Simulation summary

1. CSi₉ (space group R3m): GFN1-xTB (tight binding) volume of the conventional unit cell (hexagonal axes) 594.0 Å³, number of atoms in the cell 30, volume per atom 19.80 Å³
2. PdZn₃ (space group Pm3̄m): PET-OMat-S (machine-learned potential) volume of the conventional unit cell 57.94 Å³, number of formula units Z 1, volume per atom 14.48 Å³
3. TaOs (space group C2/c): r2SCAN unit cell volume (8 atoms) 128.9 Å³
4. Cd₄TeSe₂S (space group P4̄2m): PET-OMAD-S (machine-learned potential) volume of the unit cell (8 atoms) 229.3 Å³
5. LiEuGdS3 (space group C2/m): r2SCAN volume of the conventional unit cell 532.3 Å³, number of formula units Z 4
6. GaB₃As₃Bi (space group P3m1): BLYP conventional cell volume (8 atoms) 152.3 Å³
7. Y2AgAl7 (space group P-4m2): PBEsol unit-cell volume 193.3 Å³, number of formula units Z 1, volume per atom 19.33 Å³
8. MgAl₂Se₄ (space group Fd3̄m): r²SCAN+rVV10 cell volume V 1234 Å³, number of formula units Z 8
9. rock-salt NaCl (space group Fm-3m): MS2 volume of the unit cell (Z = 4) 171.4 Å³, volume per atom 21.43 Å³
10. hcp Co: r²SCAN+D4 conventional cell volume (2 atoms) 21.08 Å³
11. Au₂Al₃Pb (space group P4/nmm): r2SCAN unit cell volume 238.1 Å³, number of atoms in the cell 12
12. K₂InLiTeSe (space group I2₁2₁2₁): r2SCAN unit-cell volume 767.6 Å³, number of formula units Z 4, volume per atom 31.98 Å³
13. TiO₂ (space group P3₁21): LDA+U unit cell volume 181.7 Å³, number of atoms in the cell 9
14. ScLuTa₂O₈ (space group P2): MACE-MPA-0 (machine-learned potential) volume of the conventional unit cell (12 atoms) 147.9 Å³
15. MgGa2 (space group R32): LDA conventional cell volume (hexagonal axes, 18 atoms) 330.1 Å³
16. Cr₂FeCo₉N₃ (space group P3̄m1): SevenNet-l3i5 (machine-learned potential) conventional cell volume 155.0 Å³, number of formula units Z 1, volume per atom 10.33 Å³
17. L12 Ag₃In: PET-MAD-S 1.6 (machine-learned potential) unit cell volume 73.76 Å³, number of atoms in the cell 4
18. BaGdCuSe3 (space group Cmcm): r²SCAN+rVV10 unit cell volume 621.4 Å³, number of atoms in the cell 24
19. MgAuZn (space group Pnma): r2SCAN unit cell volume 211.3 Å³, number of atoms in the cell 12
20. CTe2 (space group Pbcn): rVV10 volume of the unit cell 403.8 Å³, number of atoms in the cell 12
21. CaBC₅ (space group Amm2): PBEsol unit cell volume (14 atoms) 150.2 Å³, volume per atom 10.73 Å³
22. Sr2Ga2O5 (space group Pbam): r²SCAN+rVV10 unit cell volume (18 atoms) 226.6 Å³
23. ScFeRh2 (space group Fm-3m): r2SCAN unit cell volume 237.6 Å³, number of formula units Z 4, volume per atom 14.85 Å³
24. Ru4Al3Si (space group Pmmm): PBEsol unit cell volume 103.3 Å³, number of formula units Z 1, volume per atom 12.91 Å³
25. Mo₂W₂PdPt₇ (space group Pmm2): EAM (force field) cell volume 189.1 Å³, number of atoms in the cell 12
26. Li₄Si₂SeS₅ (space group P1): HSE06 volume of the conventional unit cell (12 atoms) 240.9 Å³, volume per atom 20.08 Å³
27. NiPd (space group C2/m): EAM (force field) unit cell volume (8 atoms) 105.0 Å³
28. Ba₃Sn₂Bi₂ (space group C2/m): r²SCAN+rVV10 conventional cell volume (14 atoms) 549.4 Å³
29. NiPt₄Ga (space group Cmmm): r2SCAN unit cell volume (12 atoms) 171.1 Å³
30. NbMo4Pt2Rh (space group P-4m2): r²SCAN+SOC cell volume 125.2 Å³, number of formula units Z 1
31. Cs₂GeF₆ (space group Fm3̄m): SevenNet-l3i5 (machine-learned potential) volume of the unit cell 774.6 Å³, number of formula units Z 4
32. HfZrSi₂O₈ (space group Pm): r²SCAN+D3(BJ) unit-cell volume (12 atoms) 127.2 Å³